According to DFT (PBEsol), CaGaH5 (space group P21) (+1% biaxial strain in the (001) plane) has an E(ε) − E(0) of 0.521 meV per atom and an average in-plane normal stress (+ tensile, − compressive) of 0.832 GPa. At the MACE-MPA-0 (machine-learned potential) level, La2PdCuO6 (space group R-3) (+3% biaxial strain in the (0001) plane) shows an E(ε) − E(0) of 16.56 meV per atom and an average in-plane normal stress (+ tensile, − compressive) of 6.958 GPa. According to DFT (PBEsol), PtRb₂Se₂ (space group Immm) (biaxial ε∥ = +2.4%, (100) plane) has an E(ε) − E(0) of 5.410 meV per atom and an average in-plane normal stress (+ tensile, − compressive) of 1.211 GPa. At the DFT (PBEsol) level, Pb₆S₂SeTe₃ (space group Pmmm) (biaxial ε∥ = +0.75%, (001) plane) shows an E(ε) − E(0) of 0.997 meV per atom and an average in-plane normal stress (+ tensile, − compressive) of 0.674 GPa.